Sr(SH)I (space group Pnma) was studied in a learned potential, harmonic, at constant volume, without any electrons' part, on a structure that the potential relaxed and DFT didn't, where its harmonic heat capacity at 298 K by a learned potential equals 85.2 J/(mol K).
Within DFT (r2SCAN), LaMg<sub>5</sub>Ir<sub>2</sub> (space group Immm) is found to have an energy above hull of 13 meV/atom, a cohesive energy of 3.76 eV/atom, a states at Fermi level of 0.39 per eV per atom, an unenhanced Sommerfeld coefficient of 7.44 mJ/(mol K²), a density of 6.31 g/cm³ and a formation energy with spin-orbit coupling of -0.401 eV/atom.